DFT results

Ni₂Co (Pm) | DFT-r2SCAN | magnetization M 1.11 μB per atom
Sr2Ni(BO3)2 (C2/m) | r²SCAN+U | magnetization M 0.00 μB per atom
Ga3Bi5 (Pmn21) | r²SCAN+rVV10 | magnetization M 0.00 μB per atom
Zr₂ScSb (I-4) | DFT-r2SCAN (remark: the magnetic order is undecided) | magnetization M 0.14 μB per atom
MnRbHP₃O₁₀ (C2/c) | r²SCAN+U | magnetization M 0.25 μB per atom
Ba₅Sb₂O₂ (P4/mmm) | DFT-r2SCAN | magnetization M 0.00 μB per atom
Pd₆RhCr (P4/mmm) | DFT-r2SCAN | magnetization M 0.14 μB per atom
KPa2S5 (Immm) | r²SCAN+rVV10 | magnetization M 0.12 μB per atom
NiPtAuTa (I-4m2), cell parameters taken from TaIrPtNi | DFT-PBEsol | magnetization M 0.00 μB per atom
Mg5Rh6Tl (Immm) | DFT-r2SCAN | magnetization M 0.00 μB per atom
Ba2PdNbO6 (Fm-3m) | DFT-r2SCAN | magnetization M 0.00 μB per atom
NpCaRb₂Te₄ (P2/m) | r²SCAN+rVV10 | magnetization M 0.00 μB per atom
RuFeK₂O₆ (R3m), -1.5% uniaxial strain parallel to [0001] | DFT-HSE06 | magnetization M 0.20 μB per atom
RuCrP (Pnma) | rSCAN | magnetization M 0.00 μB per atom
GaSr₂ (C2/m) | r²SCAN+rVV10 | magnetization M 0.00 μB per atom
CrTi₂Si₂ (P4/mbm) | DFT-r2SCAN | magnetization M 0.11 μB per atom
AlLa₃O₆ (Cmc2₁) | DFT-r2SCAN | magnetization M 0.00 μB per atom
FeAcN₃ (C2/m) | DFT-r2SCAN | magnetization M 0.00 μB per atom
SrCoOsO6 (P312) | r²SCAN+U | magnetization M 0.00 μB per atom
Ca₃Mg₂Ge₂WO₁₂ (I4₁/acd) | DFT-r2SCAN | magnetization M 0.00 μB per atom
CoBi₂SbO₈ (Cmmm) | r²SCAN+U | magnetization M 0.00 μB per atom
InZn₂Ca₈ (Imm2) | DFT-r2SCAN | magnetization M 0.09 μB per atom
NaN3 (R-3m) | r²SCANh | magnetization M 0.00 μB per atom
NiTa₂C₂ (I4/mmm) | DFT-r2SCAN | magnetization M 0.00 μB per atom
TaMnO₄ (P2/c) | DFT-HSE06 | magnetization M 0.00 μB per atom
ZrTmLiSe₄ (P4₁22) | r²SCAN+rVV10 (remark: 4f moments left out) | magnetization M 0.00 μB per atom
U₃SrBa₄O₁₂ (C2) | r²SCAN+U | magnetization M 0.20 μB per atom
LaCu6Ti4Ru4O24 (Pmm2) | DFT-r2SCAN (remark: the magnetic order is undecided) | magnetization M 0.13 μB per atom
NaClF₂ (R-3m) | DFT-r2SCAN | magnetization M 0.00 μB per atom
MnTe₂ (R-3m) | DFT-HSE06 | magnetization M 1.05 μB per atom
Ti5Fe7 (P-3m1) | DFT-r2SCAN | magnetization M 0.85 μB per atom
PdCuNaF₆ (P4₂nm) | r²SCAN+U | magnetization M 0.00 μB per atom